V3SnO8 (P2, No. 3), +2.25% (100) biaxial strain, out-of-plane dimension fixed by MGGAC -> calculated bandgap energy 0.00 eV
KCu2TeCl8 (P-1) by HSE06 -> calculated bandgap energy 0.89 eV